First-principles data

- Ti3Mo5 in P4/mmm, -2.4% biaxial strain in the (110) plane: HSE06 volume per atom 15.3 Å3/atom